{"formula": "P42/mnm GeO2(100) on Fm-3m PbS(100)", "xc": "r2SCAN+rVV10 with HSE06 band edges", "VBM of the film relative to the substrate [eV]": -3.68}